{"formula": "monoclinic NdCuS2", "sg": "P21/c, monoclinic", "case": "Mg atom occupying a Nd lattice site (MgNd)", "xc": "r2SCAN with HSE06 band edges", "remark": "4f levels left out", "trap level Et − Ev (+/-) [eV]": 0.17, "trap depth Ec − Et (+/-) [eV]": 1.89}
{"formula": "Li8N2Se", "sg": "I41md", "case": "interstitial H", "xc": "r2SCAN with HSE06 band edges", "trap level Et − Ev (+/-) [eV]": 2.35, "trap depth Ec − Et (+/-) [eV]": 0.65}
{"formula": "ZrGe2O6", "sg": "C2/c", "case": "F on O's site, site 8f at 0.13 0.49 0.95", "xc": "r2SCAN with HSE06 band edges", "remark": "further charges may be stable", "trap level Et − Ev (+/-) [eV]": 3.99, "trap depth Ec − Et (+/-) [eV]": 2.06}
{"formula": "ilmenite-type lithium niobate", "case": "Mn atom occupying a Li lattice site (MnLi)", "xc": "r2SCAN with HSE06 band edges", "remark": "further charges may be stable", "trap level Et − Ev (3+/2+) [eV]": 2.27, "trap depth Ec − Et (3+/2+) [eV]": 3.23, "trap level Et − Ev (2+/+) [eV]": 2.66, "trap depth Ec − Et (2+/+) [eV]": 2.84, "trap level Et − Ev (+/2-) [eV]": 4.62, "trap depth Ec − Et (+/2-) [eV]": 0.87}
{"formula": "monoclinic Y3ONS2", "sg": "C2/m, monoclinic", "case": "P atom occupying a S lattice site (PS), site 4i at 0.36 0 0.53", "xc": "r2SCAN with HSE06 band edges", "trap level Et − Ev (3+/2+) [eV]": 0.51, "trap depth Ec − Et (3+/2+) [eV]": 2.73, "trap level Et − Ev (0/-) [eV]": 1.18, "trap depth Ec − Et (0/-) [eV]": 2.06}
{"formula": "ZnInAsTe", "sg": "R3m", "case": "Te vacancy", "xc": "r2SCAN+rVV10 with HSE06 band edges", "remark": "further charges may be stable", "trap level Et − Ev (2+/0) [eV]": 0.59, "trap depth Ec − Et (2+/0) [eV]": 0.42}
{"formula": "orthorhombic BaCaO2", "sg": "Pnma, orthorhombic", "case": "native O interstitial (O_i)", "xc": "r2SCAN with HSE06 band edges", "remark": "further charges may be stable", "trap level Et − Ev (0/2-) [eV]": 2.00, "trap depth Ec − Et (0/2-) [eV]": 2.27}
{"formula": "zinc-blende GeSi", "sg": "F-43m", "case": "Al on Ge's site", "xc": "r2SCAN with HSE06 band edges", "trap level Et − Ev (0/-) [eV]": 0.03, "trap depth Ec − Et (0/-) [eV]": 1.07}
{"formula": "SrSnF6", "sg": "Fm-3m", "case": "F vacancy", "xc": "DFT-HSE06", "trap level Et − Ev (+/0) [eV]": 5.28, "trap depth Ec − Et (+/0) [eV]": 2.82, "trap level Et − Ev (0/-) [eV]": 6.33, "trap depth Ec − Et (0/-) [eV]": 1.76}
{"formula": "low clinoenstatite magnesium metasilicate", "case": "O vacancy (VO), site 4e at 0.39 0.22 0.51", "xc": "r2SCAN with HSE06 band edges", "remark": "further charges may be stable", "trap level Et − Ev (2+/0) [eV]": 3.15, "trap depth Ec − Et (2+/0) [eV]": 3.57, "trap level Et − Ev (0/-) [eV]": 6.61, "trap depth Ec − Et (0/-) [eV]": 0.12}
{"formula": "monoclinic Cu2HgSnTe2Se2", "sg": "C2, monoclinic", "case": "N atom occupying a Se lattice site (NSe)", "xc": "DFT-HSE06", "trap level Et − Ev (0/-) [eV]": 0.04, "trap depth Ec − Et (0/-) [eV]": 0.33}
{"formula": "tetragonal Hf3ZrO8", "sg": "I-42m, tetragonal", "case": "native Zr interstitial (Zr_i)", "xc": "r2SCAN with HSE06 band edges", "remark": "further charges may be stable", "trap level Et − Ev (+/0) [eV]": 4.45, "trap depth Ec − Et (+/0) [eV]": 1.71}
{"formula": "trigonal BiSnSbO6", "sg": "P-31c, trigonal", "case": "Bi vacancy (VBi)", "xc": "r2SCAN with HSE06 band edges", "trap level Et − Ev (2-/3-) [eV]": 0.76, "trap depth Ec − Et (2-/3-) [eV]": 2.68}
{"formula": "tetragonal Al4C2SeS", "sg": "I-4, tetragonal", "case": "F atom occupying a Se lattice site (FSe)", "xc": "DD-RSH-CAM", "trap level Et − Ev (+/0) [eV]": 2.58, "trap depth Ec − Et (+/0) [eV]": 0.04}
{"formula": "orthorhombic Hg4SeS3", "sg": "Pmn21, orthorhombic", "case": "Se vacancy (VSe)", "xc": "DFT-HSE06", "remark": "further charges may be stable", "trap level Et − Ev (2+/+) [eV]": 0.31, "trap depth Ec − Et (2+/+) [eV]": 0.00, "trap level Et − Ev (+/0) [eV]": 0.31, "trap depth Ec − Et (+/0) [eV]": 0.00}
{"formula": "Si2(CN2)N2", "sg": "Aea2", "case": "interstitial Mo", "xc": "r2SCAN with HSE06 band edges", "trap level Et − Ev (2+/+) [eV]": 1.26, "trap depth Ec − Et (2+/+) [eV]": 4.51, "trap level Et − Ev (+/0) [eV]": 2.13, "trap depth Ec − Et (+/0) [eV]": 3.64}
{"formula": "RbSbS2", "sg": "P-1", "case": "interstitial S", "xc": "r2SCAN+rVV10 with HSE06 band edges", "remark": "further charges may be stable", "trap level Et − Ev (2+/0) [eV]": 0.59, "trap depth Ec − Et (2+/0) [eV]": 2.10, "trap level Et − Ev (0/2-) [eV]": 1.72, "trap depth Ec − Et (0/2-) [eV]": 0.98}
{"formula": "tetragonal AgCuHgSiSe4", "sg": "I-4, tetragonal", "case": "Hg vacancy (VHg)", "xc": "r2SCAN with HSE06 band edges", "remark": "further charges may be stable", "trap level Et − Ev (-/2-) [eV]": 0.23, "trap depth Ec − Et (-/2-) [eV]": 0.62}
{"formula": "amorphous TeO2", "case": "Sb atom occupying a Te site (SbTe), mean over sites", "xc": "DFT-r2SCAN", "remark": "the same calculation in HSE06 failed its lab check; a learned potential made the glass", "trap level Et − Ev (+/0) [eV]": 1.69, "trap level Et − Ev (0/-) [eV]": 0.54, "trap level Et − Ev (+/-) [eV]": 1.11}
{"formula": "O3-NaRhO2", "case": "Mg atom occupying a Na lattice site (MgNa)", "xc": "DFT-HSE06", "remark": "further charges may be stable", "trap level Et − Ev (+/0) [eV]": 2.74, "trap depth Ec − Et (+/0) [eV]": 0.48}
{"formula": "orthorhombic silver thioarsenate", "sg": "Pmn21, orthorhombic", "case": "Ag vacancy (VAg), site 4b at 0.23 0.31 0.46", "xc": "DFT-HSE06", "trap level Et − Ev (0/-) [eV]": 0.12, "trap depth Ec − Et (0/-) [eV]": 1.44}
{"formula": "triclinic Ge4SeS3", "sg": "P-1, triclinic", "case": "Ga atom occupying a Ge lattice site (GaGe), site 2i at 0.38 0.25 0.88", "xc": "r2SCAN+rVV10 with HSE06 band edges", "trap level Et − Ev (0/-) [eV]": 0.55, "trap depth Ec − Et (0/-) [eV]": 1.08}
{"formula": "LiNbO3-type lithium tantalate", "case": "native Ta interstitial (Ta_i)", "xc": "r2SCAN with HSE06 band edges", "remark": "further charges may be stable", "trap level Et − Ev (5+/4+) [eV]": 4.28, "trap depth Ec − Et (5+/4+) [eV]": 1.10, "trap level Et − Ev (4+/3+) [eV]": 4.33, "trap depth Ec − Et (4+/3+) [eV]": 1.05, "trap level Et − Ev (3+/+) [eV]": 4.55, "trap depth Ec − Et (3+/+) [eV]": 0.84}
{"formula": "amorphous Ta2O5", "case": "Br atom occupying an O site (BrO), mean over sites", "xc": "DFT-r2SCAN", "remark": "the same calculation in HSE06 failed its lab check; a learned potential made the glass", "trap level Et − Ev (+/0) [eV]": 3.45, "trap level Et − Ev (0/-) [eV]": 3.58, "trap level Et − Ev (+/-) [eV]": 3.51}
{"formula": "diamond (carbon)", "case": "divacancy (V2) (VC–VC)", "xc": "DFT-r2SCAN", "trap level Et − Ev (2+/+) [eV]": -0.17, "trap level Et − Ev (+/0) [eV]": 0.64, "trap level Et − Ev (0/-) [eV]": 1.82, "trap level Et − Ev (-/2-) [eV]": 2.59}
{"formula": "diamond cubic Si", "sg": "Fd-3m", "case": "In on Si's site next to interstitial Cr", "xc": "DFT-r2SCAN", "trap level Et − Ev (+/0) [eV]": 0.17}
{"formula": "trigonal TlPt2Se3", "sg": "P-3m1, trigonal", "case": "F atom occupying a Se lattice site (FSe)", "xc": "r2SCAN with HSE06 band edges", "trap level Et − Ev (+/0) [eV]": 0.29, "trap depth Ec − Et (+/0) [eV]": 0.70, "trap level Et − Ev (0/-) [eV]": 0.73, "trap depth Ec − Et (0/-) [eV]": 0.26}
{"formula": "orthorhombic HgCd3Se4", "sg": "Pmn21, orthorhombic", "case": "H at an interstitial site (H_i)", "xc": "DFT-HSE06", "trap level Et − Ev (+/0) [eV]": 1.14, "trap depth Ec − Et (+/0) [eV]": 0.00}
{"formula": "monoclinic terbium tantalate", "sg": "C2/c, monoclinic", "case": "O vacancy (VO), site 8f at 0.24 0.47 0.21", "xc": "r2SCAN with HSE06 band edges", "remark": "4f levels left out", "trap level Et − Ev (2+/+) [eV]": 3.42, "trap depth Ec − Et (2+/+) [eV]": 2.29, "trap level Et − Ev (+/0) [eV]": 3.83, "trap depth Ec − Et (+/0) [eV]": 1.87, "trap level Et − Ev (0/-) [eV]": 5.11, "trap depth Ec − Et (0/-) [eV]": 0.60}
{"formula": "monoclinic Cu2ZnSiTe2S2", "sg": "C2, monoclinic", "case": "Mg atom occupying a Cu lattice site (MgCu)", "xc": "r2SCAN with HSE06 band edges", "trap level Et − Ev (+/0) [eV]": 1.76, "trap depth Ec − Et (+/0) [eV]": 0.02}
{"formula": "tetragonal YOF", "sg": "P4/nmm", "case": "O vacancy", "xc": "DD-RSH-CAM", "remark": "further charges may be stable", "trap level Et − Ev (2+/+) [eV]": 5.41, "trap depth Ec − Et (2+/+) [eV]": 3.00, "trap level Et − Ev (+/0) [eV]": 5.84, "trap depth Ec − Et (+/0) [eV]": 2.57, "trap level Et − Ev (0/-) [eV]": 7.35, "trap depth Ec − Et (0/-) [eV]": 1.06}
{"formula": "orthorhombic YMgAlSe4", "sg": "Imma, orthorhombic", "case": "Se vacancy (VSe), site 8i at 0.24 0.25 1.0", "xc": "DD-RSH-CAM", "remark": "further charges may be stable", "trap level Et − Ev (2+/+) [eV]": 1.66, "trap depth Ec − Et (2+/+) [eV]": 0.09, "trap level Et − Ev (+/0) [eV]": 1.73, "trap depth Ec − Et (+/0) [eV]": 0.02}